- PdMg3Y [P2_1/m, monoclinic]: r2SCAN meta-GGA absorption of a small sphere in water (400 to 700 nm) 22 μm²/μm³, absorption of a small sphere in water (700 to 1350 nm) 4.3 μm²/μm³
- ScCuSrSe3 [Cmcm, orthorhombic], T = 300 K: r2SCAN meta-GGA median free path (heat carriers) 18 nm, median speed (heat carriers) 2.2 km/s, median lifetime (heat carriers) 7.7 ps
- NiFe2B3 [R32, rhombohedral], using the Fe2RuB3 cell parameters: r2SCAN meta-GGA elastic constant C13 162.2 GPa, elastic constant C33 274.9 GPa, elastic constant C44 162.2 GPa, largest spin moment on one atom 1.391 μB, Poisson's ratio (Hill average) 0.314, longitudinal speed of sound in a polycrystal 6.544 km/s
- Ta2O5 (tantalum pentoxide) [Pmmn, orthorhombic], free carriers (electrons): HSE06+SOC Seebeck coefficient at 600 K (doping 1e+18 per cm³) -616 μV/K, Seebeck coefficient at 600 K (doping 1e+19 per cm³) -419 μV/K, Seebeck coefficient at 600 K (doping 1e+20 per cm³) -230 μV/K, Seebeck coefficient at 600 K (doping 1e+21 per cm³) -88 μV/K